Computed values

At the HSE level, Cd5S4Se (I-4) shows a unit-cell volume of 523.0 Å³ and a number of formula units Z of 2.
At the GFN1-xTB (tight binding) level, SiC (Cm) shows a unit-cell volume (Z = 8) of 191.1 Å³.
At the SevenNet-0 (machine-learned potential) level, YTlSSe (P63mc) shows a unit-cell volume (8 atoms) of 225.0 Å³ and a volume per atom of 28.13 Å³.
According to r²SCAN+D3, monoclinic Bi$_7$O$_5$F$_{11}$ (C2, monoclinic) has a unit-cell volume of 674.4 Å³, a number of formula units Z of 2 and a volume per atom of 14.66 Å³.
According to r²SCAN, Fe2Se3 (Pmmn) has a unit-cell volume (10 atoms) of 251.3 Å³.
At the SevenNet-l3i5 (machine-learned potential) level, tetragonal Pb$_2$CrO$_4$ (I4/mmm, tetragonal) shows a unit-cell volume (14 atoms) of 195.8 Å³.
According to r²SCAN, rhombohedral Al$_5$AgSeS$_7$ (R3m, rhombohedral) has a unit-cell volume (hexagonal axes) of 791.9 Å³, a number of atoms in the cell of 42 and a volume per atom of 18.85 Å³.
At the HSE level, monoclinic TaTi$_3$Cu$_6$Ga$_2$ (Cm, monoclinic) (remark: doubtful) shows a unit-cell volume (24 atoms) of 344.5 Å³.